DFT results

[DFT (PBEsol)] Ca4Pd4Si3 (C2/c): superconducting pairing gap = 0.022 meV, London penetration depth λL = 88 nm, ξ = 2500 nm, γ (with electron-phonon mass enhancement) = 14 mJ/(K² mol of formula units), N_↑(EF) + N_↓(EF) = 0.41 per eV per atom, plasma energy ħω_p = 2.6 eV
[DFT (PBEsol)] Hf5Te4 (I4/m): superconducting pairing gap = 0.025 meV, London penetration depth λL = 85 nm, ξ = 1900 nm, γ (with electron-phonon mass enhancement) = 18 mJ/(K² mol of formula units), N_↑(EF) + N_↓(EF) = 0.61 per eV per atom, plasma energy ħω_p = 2.7 eV
[r2SCAN meta-GGA] YNiGa (Pnma): superconducting pairing gap = 0.14 meV, London penetration depth λL = 69 nm, ξ = 380 nm, γ (with electron-phonon mass enhancement) = 6.3 mJ/(K² mol of formula units), N_↑(EF) + N_↓(EF) = 0.59 per eV per atom, plasma energy ħω_p = 3.5 eV
[r2SCAN meta-GGA] Nb8Ge (Fmmm): superconducting pairing gap = 1.0 meV, relative width of the superconducting gap distribution = 35 %, London penetration depth λL = 75 nm, ξ = 38 nm, γ (with electron-phonon mass enhancement) = 30 mJ/(K² mol of formula units), N_↑(EF) + N_↓(EF) = 0.76 per eV per atom
[r2SCAN meta-GGA] MgRu6P4 (P-6m2): superconducting pairing gap = 0.054 meV, London penetration depth λL = 70 nm, ξ = 1100 nm, γ (with electron-phonon mass enhancement) = 14 mJ/(K² mol of formula units), N_↑(EF) + N_↓(EF) = 0.38 per eV per atom, plasma energy ħω_p = 3.4 eV
[PBEsol+SOC] CsCl-type LuHg: superconducting pairing gap = 0.059 meV, London penetration depth λL = 49 nm, ξ = 1500 nm, γ (with electron-phonon mass enhancement) = 4.1 mJ/(K² mol of formula units), N_↑(EF) + N_↓(EF) = 0.59 per eV per atom, plasma energy ħω_p = 4.9 eV
[r2SCAN meta-GGA] ζ-Ti4N3: superconducting pairing gap = 0.41 meV, relative width of the superconducting gap distribution = 52 %, London penetration depth λL = 67 nm, ξ = 120 nm, γ (with electron-phonon mass enhancement) = 11 mJ/(K² mol of formula units), N_↑(EF) + N_↓(EF) = 0.45 per eV per atom
[r2SCAN meta-GGA] SrRh4As12 (Im-3): superconducting pairing gap = 0.77 meV, relative width of the superconducting gap distribution = 50 %, London penetration depth λL = 120 nm, ξ = 41 nm, γ (with electron-phonon mass enhancement) = 35 mJ/(K² mol of formula units), N_↑(EF) + N_↓(EF) = 0.52 per eV per atom
[PBEsol+SOC] Hf2Nb2Zn (I4/mmm): superconducting pairing gap = 0.93 meV, relative width of the superconducting gap distribution = 36 %, London penetration depth λL = 52 nm, ξ = 50 nm, γ (with electron-phonon mass enhancement) = 24 mJ/(K² mol of formula units), N_↑(EF) + N_↓(EF) = 1.12 per eV per atom
[r2SCAN meta-GGA] TiAl3 (P6_3/mmc): superconducting pairing gap = 0.11 meV, London penetration depth λL = 52 nm, ξ = 640 nm, γ (with electron-phonon mass enhancement) = 7.3 mJ/(K² mol of formula units), N_↑(EF) + N_↓(EF) = 0.54 per eV per atom, plasma energy ħω_p = 4.5 eV
[r2SCAN meta-GGA] In3SbTe2 (Immm): superconducting pairing gap = 0.052 meV, London penetration depth λL = 41 nm, ξ = 3200 nm, γ (with electron-phonon mass enhancement) = 5.7 mJ/(K² mol of formula units), N_↑(EF) + N_↓(EF) = 0.28 per eV per atom, plasma energy ħω_p = 5.7 eV
[r2SCAN meta-GGA] Sr2Rh4ZnAs3 (P-4m2): superconducting pairing gap = 0.29 meV, relative width of the superconducting gap distribution = 54 %, London penetration depth λL = 69 nm, ξ = 190 nm, γ (with electron-phonon mass enhancement) = 19 mJ/(K² mol of formula units), N_↑(EF) + N_↓(EF) = 0.52 per eV per atom
[r2SCAN meta-GGA] LaYMg2Ag4 (R-3m): superconducting pairing gap = 0.31 meV, relative width of the superconducting gap distribution = 53 %, London penetration depth λL = 57 nm, ξ = 190 nm, γ (with electron-phonon mass enhancement) = 26 mJ/(K² mol of formula units), N_↑(EF) + N_↓(EF) = 0.78 per eV per atom
[r2SCAN meta-GGA] ScZr3N4 (Pm-3m): superconducting pairing gap = 0.86 meV, relative width of the superconducting gap distribution = 58 %, London penetration depth λL = 32 nm, ξ = 150 nm, γ (with electron-phonon mass enhancement) = 8.5 mJ/(K² mol of formula units), N_↑(EF) + N_↓(EF) = 0.28 per eV per atom
[r2SCAN meta-GGA] L12 HfAl3: superconducting pairing gap = 0.040 meV, London penetration depth λL = 32 nm, ξ = 3600 nm, γ (with electron-phonon mass enhancement) = 5.1 mJ/(K² mol of formula units), N_↑(EF) + N_↓(EF) = 0.39 per eV per atom, plasma energy ħω_p = 7.3 eV
[DFT (PBEsol)] La2Ni3Si2 (P21/c): superconducting pairing gap = 0.11 meV, London penetration depth λL = 130 nm, ξ = 240 nm, γ (with electron-phonon mass enhancement) = 15 mJ/(K² mol of formula units), N_↑(EF) + N_↓(EF) = 0.62 per eV per atom, plasma energy ħω_p = 1.8 eV
[PBEsol+SOC] HfRuSb (F-43m): superconducting pairing gap = 0.39 meV, relative width of the superconducting gap distribution = 19 %, London penetration depth λL = 62 nm, ξ = 110 nm, γ (with electron-phonon mass enhancement) = 13 mJ/(K² mol of formula units), N_↑(EF) + N_↓(EF) = 1.13 per eV per atom